DFT-r2SCAN predicts that Ti2Si3 (space group Fmmm) has an elastic constant (C11) of 237 GPa, an elastic constant (C12) of 92.4 GPa, an elastic constant (C13) of 47.5 GPa, an elastic constant (C22) of 274 GPa, an elastic constant (C23) of 99.8 GPa and an elastic constant (C33) of 261 GPa.
r2SCAN+rVV10 gives ZnN4H8Cl2 (space group C2/m) an elastic constant (C11) of 57.2 GPa, an elastic constant (C12) of 21.4 GPa, an elastic constant (C13) of 22.7 GPa, an elastic constant (C22) of 46.7 GPa, an elastic constant (C23) of 16.2 GPa and an elastic constant (C33) of 82.2 GPa.
DFT-r2SCAN gives samsonite (Ag4MnSb2S6) an elastic constant (C11) of 70.8 GPa, an elastic constant (C12) of 29.3 GPa, an elastic constant (C13) of 28.9 GPa, an elastic constant (C22) of 89.7 GPa, an elastic constant (C23) of 36.0 GPa and an elastic constant (C33) of 55.2 GPa.
r2SCAN+rVV10 and r2SCAN predicts that Ag2HgSnS4 (space group Pmn21) has an elastic constant (C11) of 73.6 GPa, an elastic constant (C12) of 49.0 GPa, an elastic constant (C13) of 44.6 GPa, an elastic constant (C22) of 75.1 GPa, an elastic constant (C23) of 52.1 GPa and an elastic constant (C33) of 95.3 GPa.
DFT-r2SCAN gives BiCuW2O8 (space group P-1) an elastic constant (C45) of -14.1 GPa, an elastic constant (C46) of 0.1 GPa and an elastic constant (C56) of 8.9 GPa.
r2SCAN+rVV10 predicts that ordered CaSn0.5Ge0.5Se2 (space group P2/m) has an elastic constant (C46) of 17.5 GPa.
DFT-r2SCAN predicts that TlHP2O7 (space group P21/c) has an elastic constant (C46) of -2.8 GPa.
DFT-r2SCAN gives NiCr3S6 (space group R-3) an elastic constant (C11) of 144 GPa, an elastic constant (C12) of 44.8 GPa, an elastic constant (C13) of 44.7 GPa, an elastic constant (C33) of 90.2 GPa, an elastic constant (C44) of 34.5 GPa and an elastic constant (C14) of 0.1 GPa.
DFT-r2SCAN gives Ca3PtAu2 (space group Cmmm) an elastic constant (C44) of 29.6 GPa, an elastic constant (C55) of 29.6 GPa and an elastic constant (C66) of 22.7 GPa.
DFT-r2SCAN gives Hf8RuTe6 (space group Pmmn) an elastic constant (C44) of 27.7 GPa, an elastic constant (C55) of 37.1 GPa and an elastic constant (C66) of 49.8 GPa.
DFT-r2SCAN gives ZrRh5P (space group P4/mmm) an elastic constant (C11) of 351 GPa, an elastic constant (C12) of 192 GPa, an elastic constant (C13) of 163 GPa, an elastic constant (C33) of 370 GPa, an elastic constant (C44) of 96.2 GPa and an elastic constant (C66) of 170 GPa.
r2SCAN+rVV10 gives C24H40N2O4 (space group P-1) an elastic constant (C11) of 19.8 GPa, an elastic constant (C12) of 12.2 GPa, an elastic constant (C13) of 12.6 GPa, an elastic constant (C22) of 21.1 GPa, an elastic constant (C23) of 11.3 GPa and an elastic constant (C33) of 49.1 GPa.
r2SCAN+U gives Zn2Fe(PO4)2 (space group P-1) an elastic constant (C44) of 31.4 GPa, an elastic constant (C55) of 18.3 GPa, an elastic constant (C66) of 31.8 GPa, an elastic constant (C14) of 7.9 GPa, an elastic constant (C15) of 7.8 GPa and an elastic constant (C16) of 0.3 GPa.
DFT-r2SCAN gives Ca6SbO8 (space group Fm-3m) an elastic constant (C11) of 194 GPa, an elastic constant (C12) of 58.9 GPa and an elastic constant (C44) of 66.3 GPa.
DFT-r2SCAN gives MgIn2GeO6 (space group R3) an elastic constant (C11) of 326 GPa, an elastic constant (C12) of 143 GPa, an elastic constant (C13) of 86.8 GPa, an elastic constant (C33) of 236 GPa, an elastic constant (C44) of 80.2 GPa and an elastic constant (C14) of 13.2 GPa.
r2SCAN+rVV10 gives SbCl2F5 (space group P-1) an elastic constant (C45) of -3.1 GPa, an elastic constant (C46) of 1.4 GPa and an elastic constant (C56) of 0.6 GPa.